## wurtzite CdTe [P63mc], under uniaxial strain of +1% in the [0001] direction, other dimensions fixed
GGA-PBEsol results
lowest optical phonon at the zone centre (negative if imaginary): 27.69 cm⁻¹

## Na2 Se4 Sn1 Zr1 [P2/m]
GGA-PBEsol results
lowest optical phonon at the zone centre (negative if imaginary): 53.87 cm⁻¹

## Cu1 Pd2 Sn4 [R-3m]
GGA-PBEsol results
lowest optical phonon at the zone centre (negative if imaginary): 52.99 cm⁻¹

## As1 Bi3 Nb3 Ta1 [Pmm2], uniaxially strained by +1.2% along [010]
r²SCAN results
lowest optical phonon at the zone centre (negative if imaginary): 41.99 cm⁻¹

## Li4OBr2 [I4/mmm], +2.25% uniaxial strain along [110]
r²SCAN results
lowest optical phonon at the zone centre (negative if imaginary): 82.79 cm⁻¹

## Hg4Se3S [Amm2], -4.5% uniaxial strain along [010]
Stillinger-Weber (force field) results
lowest optical phonon at the zone centre (negative if imaginary): 13.51 cm⁻¹

## Ge2 Nb2 Ta1 Zr1 [P4mm]
r²SCAN results
lowest optical phonon at the zone centre (negative if imaginary): 73.35 cm⁻¹

## Au2 P1 Rb1 S4 [I222]
HSE results
lowest optical phonon at the zone centre (negative if imaginary): 22.58 cm⁻¹

## VNi5 [C2/m]
PET-OMat-S (machine-learned potential) results
lowest optical phonon at the zone centre (negative if imaginary): 172.4 cm⁻¹

## LaLu3Te4F4 [Imm2]
GGA-PBEsol results
lowest optical phonon at the zone centre (negative if imaginary): 60.84 cm⁻¹

## Cu1 Hf1 Rh1 Si2 [I-4m2]
PET-OMat-S (machine-learned potential) results
lowest optical phonon at the zone centre (negative if imaginary): 114.4 cm⁻¹

## C28H30O2S2 [P-1]
PET-MAD-S 1.6+D3(BJ) (machine-learned potential) results
lowest optical phonon at the zone centre (negative if imaginary): 31.25 cm⁻¹

## Fe2 Pt3 [I4/mmm], lattice parameters set to Fe2Ni3 values
r²SCAN results
lowest optical phonon at the zone centre (negative if imaginary): 113.9 cm⁻¹

## Ga1 In1 N5 Sc3 [Imm2]
PET-OMAD-S (machine-learned potential) results
lowest optical phonon at the zone centre (negative if imaginary): 53.75 cm⁻¹

## Li1 Pb1 Rh1 Ti1 [F-43m]
GGA-PBEsol results
lowest optical phonon at the zone centre (negative if imaginary): 164.6 cm⁻¹
mean electronic relative permittivity: 22.82
mean lattice thermal conductivity at 300 K: 6.922 W/(m K)
mean lattice thermal conductivity at 300 K with a single isotope of each element: 6.963 W/(m K)
long-wavelength refractive index (mean over directions): 4.777
birefringence (extraordinary less ordinary index): 0.000

## Gd1 K1 Te2 [R-3m], under uniaxial strain of +1.6% in the [0001] direction, other dimensions fixed
PET-OMat-S (machine-learned potential) results
lowest optical phonon at the zone centre (negative if imaginary): 81.47 cm⁻¹